* MoRu5Si4 (P4/mmm): r2SCAN (remark: metallic, and in good metals electrons carry most of the heat) K/G 2.32, longitudinal elastic wave velocity (vl) 6.97 km/s, shear wave velocity 3.65 km/s, Debye-averaged speed of sound 4.08 km/s, ΘD 520 K, κph,min 1.5 W/m·K
* BaZrSi2O7 (C2, monoclinic): r2SCAN+D3(BJ) lowest ω_opt(Γ) (< 0 if imaginary) 35.24 1/cm, average high-frequency dielectric constant 3.312, directionally averaged long-wavelength refractive index 1.820
* Hf3ZrO8 (I-42m, tetragonal), hafnium interstitial (Hf_{i}), in the growth regime where the defect forms most readily: r2SCAN with HSE06 band edges (remark: further charges may be stable) energy of defect formation with the Fermi level at the gap centre 0.00 eV
* LiScP2O7 (lithium scandium pyrophosphate) (P21, monoclinic): r2SCAN elastic stiffness constant C46 -11.8 GPa
* CdGe2Br6 (C2/m, monoclinic): r2SCAN+rVV10 shifted to the HSE06 gap long-wavelength refractive index 2.30, electronic dielectric constant 5.29, optical constant n at 589 nm 2.43, long-wavelength birefringence 0.076, birefringence Δn at 589 nm 0.093, Abbe number (νd) 13
* LiLu2Mg2AsS4 (C2/m, monoclinic): r2SCAN volume per atom 19.7 A^3/atom
* AgNiO2 (C2/c), (001) surface, 7.4 Å film: PBEsol+DMFT largest paramagnetic-state d-shell local moment at long times 1.222 μ_B, largest instantaneous d-shell magnetic moment 1.552 μ_B
* Zr2P3S (P4mm, tetragonal): r2SCAN shear elastic modulus 76.1 GPa, Young's modulus 192 GPa, Poisson ratio 0.26, ρ 5.01 g/cm3, bulk modulus (K) 134 GPa, universal anisotropy 0.07
* RbGaBiH (P3m1, trigonal), tin atom occupying a bismuth lattice site (SnBi), 1-in-9 replacement: r2SCAN (remark: doubtful) substitution energy E_sub 0.87 eV
* Zr3Ru2Au (P4/mmm, tetragonal): r2SCAN maximum ρλ over the transport axes 19.5 ×10⁻¹⁶ Ω m²
* B2 CoGa (Pm-3m, cubic), pressurized to 10 GPa: PBEsol density of electronic states g(E) within roughly 0.2 eV on either side of the Fermi level 0.657 states/eV per atom, average Fermi velocity 2.760 10⁵ m/s
* Ag2CuAsS4 (I-4, tetragonal): the study of doping limits (r2SCAN, against HSE06's band edges) n-type Fermi-level pinning position below the conduction band edge 0.52 eV, p-type doping limit relative to the valence band maximum -0.14 eV